First-principles data

formula & space group & system & theory & result \\
\hline
FeMoI5 & Cmme & double counting: following, kelvin: 600 & PBEsol+DMFT at 600 K, paramagnetic & E_g (DMFT, paramagnetic) 0.0 eV; largest long-lived local moment along one axis in paramagnetic DMFT 3.9 μB; largest unscreened (instantaneous) local moment along one axis within DMFT 3.90 μB \\
ZnHfN2 & P3m1 & - & an optimally tuned hybrid with spin-orbit coupling & theoretical band gap E_g 3.33 eV \\
A15 Ta3Sb & - & - & r2SCAN meta-GGA & B_0 199 GPa \\
Mn2Fe & P-3m1 & - & r2SCAN meta-GGA & V/N 13.2 Å3/atom \\